Simulation summary

Within r2SCAN, Fe1 Mg1 Pd1 Rh1 (F-43m, No. 216) is found to have a formation energy relative to the convex hull of 96 meV atom⁻¹, an atomization energy per atom of 4.36 eV per atom, a density of states at the Fermi level of 0.64 per eV per atom, an unrenormalized Sommerfeld coefficient γ_0 of 6.04 mJ/(mol K²) and a mass per unit volume of 8.43 g/cm3.
Within r2SCAN, BaMg5Sn2 (Immm) is found to have a formation energy relative to the convex hull of 23 meV atom⁻¹, an atomization energy per atom of 2.48 eV per atom, a density of states at the Fermi level of 0.23 per eV per atom, an unrenormalized Sommerfeld coefficient γ_0 of 4.40 mJ/(mol K²), a mass per unit volume of 3.76 g/cm3 and a formation enthalpy with spin-orbit coupling of -0.341 eV per atom.
Within r2SCAN, Ti4Ni4Si7 (I4/mmm) is found to have a formation energy relative to the convex hull of 0.0 meV atom⁻¹, an atomization energy per atom of 5.39 eV per atom, a density of states at the Fermi level of 0.51 per eV per atom, an unrenormalized Sommerfeld coefficient γ_0 of 17.8 mJ/(mol K²) and a mass per unit volume of 5.39 g/cm3.
Nb2 O6 Ta1 (P4_2/mnm, No. 136) was studied in r2SCAN, where its formation energy relative to the convex hull equals 37 meV atom⁻¹, its atomization energy per atom equals 7.02 eV per atom, its density of states at the Fermi level equals 0.24 per eV per atom, its unrenormalized Sommerfeld coefficient γ_0 equals 5.04 mJ/(mol K²), its mass per unit volume equals 7.19 g/cm3 and its formation enthalpy with spin-orbit coupling equals -2.813 eV per atom.
Hf1 P1 Sb1 Ti1 (P-6m2, No. 187) was studied in r2SCAN, where its formation energy relative to the convex hull equals 5 meV atom⁻¹, its atomization energy per atom equals 5.30 eV per atom, its density of states at the Fermi level equals 0.29 per eV per atom, its unrenormalized Sommerfeld coefficient γ_0 equals 2.68 mJ/(mol K²), its mass per unit volume equals 8.16 g/cm3 and its formation enthalpy with spin-orbit coupling equals -1.055 eV per atom.
Within r2SCAN, B1 Co1 In1 Rh2 (P4/mmm, No. 123) is found to have a formation energy relative to the convex hull of 68 meV atom⁻¹, an atomization energy per atom of 5.15 eV per atom, a density of states at the Fermi level of 0.38 per eV per atom, an unrenormalized Sommerfeld coefficient γ_0 of 4.50 mJ/(mol K²) and a mass per unit volume of 9.76 g/cm3.
Within r2SCAN, Au1 Sr3 Zn3 (C2/m, No. 12) is found to have a formation energy relative to the convex hull of 30 meV atom⁻¹, an atomization energy per atom of 2.26 eV per atom, a density of states at the Fermi level of 0.69 per eV per atom, an unrenormalized Sommerfeld coefficient γ_0 of 11.41 mJ/(mol K²), a mass per unit volume of 5.45 g/cm3 and a formation enthalpy with spin-orbit coupling of -0.381 eV per atom.
Within r2SCAN, Cd1 F12 Li6 (R-3, No. 148) is found to have a formation energy relative to the convex hull of 141 meV atom⁻¹, an atomization energy per atom of 3.38 eV per atom, a density of states at the Fermi level of 0.38 per eV per atom, an unrenormalized Sommerfeld coefficient γ_0 of 16.9 mJ/(mol K²) and a mass per unit volume of 3.15 g/cm3.
Cl7 I1 V3 (P3m1, No. 156) was studied in r2SCAN+U+rVV10, where its formation energy relative to the convex hull equals 37 meV atom⁻¹, its density of states at the Fermi level equals 0.31 per eV per atom, its unrenormalized Sommerfeld coefficient γ_0 equals 7.9 mJ/(mol K²), its mass per unit volume equals 3.19 g/cm3 and its formation enthalpy with spin-orbit coupling equals -1.391 eV per atom.
Within r2SCAN, Fe3 N1 Ni2 (P4_132, No. 213) is found to have a formation energy relative to the convex hull of 48 meV atom⁻¹, an atomization energy per atom of 4.75 eV per atom, a density of states at the Fermi level of 0.82 per eV per atom, an unrenormalized Sommerfeld coefficient γ_0 of 11.64 mJ/(mol K²) and a mass per unit volume of 8.10 g/cm3.
Cu4 F5 O1 (Pmn2_1, No. 31) was studied in r2SCAN, where its formation energy relative to the convex hull equals 91 meV atom⁻¹, its atomization energy per atom equals 3.72 eV per atom, its density of states at the Fermi level equals 0.21 per eV per atom, its unrenormalized Sommerfeld coefficient γ_0 equals 5.0 mJ/(mol K²) and its mass per unit volume equals 5.25 g/cm3.
Within r2SCAN, Ni3Sb5Te (P2/m) is found to have a formation energy relative to the convex hull of 7 meV atom⁻¹, an atomization energy per atom of 3.42 eV per atom, a density of states at the Fermi level of 0.40 per eV per atom, an unrenormalized Sommerfeld coefficient γ_0 of 8.55 mJ/(mol K²), a mass per unit volume of 7.86 g/cm3 and a formation enthalpy with spin-orbit coupling of -0.196 eV per atom.
Within r2SCAN, Cu2AlSe2S (Cc) is found to have a formation energy relative to the convex hull of 13 meV atom⁻¹, an atomization energy per atom of 3.86 eV per atom, a density of states at the Fermi level of 0.55 per eV per atom, an unrenormalized Sommerfeld coefficient γ_0 of 7.80 mJ/(mol K²) and a mass per unit volume of 4.74 g/cm3.
Within r2SCAN+rVV10, Pb1 Se8 Tl3 U3 (R-3m, No. 166) is found to have a formation energy relative to the convex hull of 29 meV atom⁻¹, an atomization energy per atom of 4.43 eV per atom, a density of states at the Fermi level of 0.30 per eV per atom, an unrenormalized Sommerfeld coefficient γ_0 of 10.6 mJ/(mol K²), a mass per unit volume of 7.69 g/cm3 and a formation enthalpy with spin-orbit coupling of -1.064 eV per atom.
Within r2SCAN+U+rVV10, Ag1 Br5 Mn1 Tl1 (C2/c, No. 15) is found to have a formation energy relative to the convex hull of 95 meV atom⁻¹, a density of states at the Fermi level of 0.28 per eV per atom, an unrenormalized Sommerfeld coefficient γ_0 of 5.28 mJ/(mol K²), a mass per unit volume of 5.27 g/cm3 and a formation enthalpy with spin-orbit coupling of -0.734 eV per atom.
Within r2SCAN+rVV10, Pd4SnSb12 (Im-3) is found to have a formation energy relative to the convex hull of 69 meV atom⁻¹, an atomization energy per atom of 3.41 eV per atom, a density of states at the Fermi level of 0.47 per eV per atom, an unrenormalized Sommerfeld coefficient γ_0 of 18.7 mJ/(mol K²), a mass per unit volume of 7.79 g/cm3 and a formation enthalpy with spin-orbit coupling of -0.179 eV per atom.